monoclinic Pd2GeO6 (C2/m), at a temperature of 600 K; r²SCAN+rVV10; lattice thermal conductivity 30 W/(m K); phonon thermal conductivity of the isotopically pure crystal 31 W/(m K); phonon thermal conductivity κ_ph in grains of size 100 nm 19 W/(m K); lattice component of thermal diffusivity 8.9 mm²/s; isochoric heat capacity per unit volume 3.36 MJ/(m³ K); heat-capacity-weighted relative anharmonic linewidth (% of phonon frequency) 1.4
orthorhombic BiGaSe3 (Ama2); r²SCAN+rVV10; formation energy from the elements -0.53 eV/atom